Calculated properties

When MgSO4·4H2O (space group P1) is calculated with r2SCAN+rVV10, the unit cell volume (Z = 1) is 152.3 Å³.